First-principles data

At the r2SCAN+rVV10 with HSE06 band edges level, tetragonal LaCuOSe(102) deposited on hexagonal SrAs(10-10) shows a valence-band offset (film minus the substrate) of -0.62 eV and a conduction-band offset (film minus the substrate) of 1.44 eV.
At the r2SCAN+U level, Mg30CoVO32 [P4/mmm] shows a formation energy per atom of -3.0 eV atom⁻¹.